Calculated properties

Calculations on orthorhombic ordered Mg0.75Zn0.25O (No. 65) with HSE06 yield an electron Fermi-surface complexity factor calculated with the HSE06 hybrid functional of 1, a smallest principal electron effective mass (HSE06) of 0.33 m_0, a HSE06 electron effective mass along the heaviest direction of 0.34 m_0, an assured HSE06 conduction-band complexity factor of 1, an assured electron DOS mass mde calculated with the HSE06 hybrid functional of 0.33 m_0 and a min[E_CB2(k) − E_CB1(k)] for k near the CBM (HSE06, up to 5 eV) of 3.55 eV.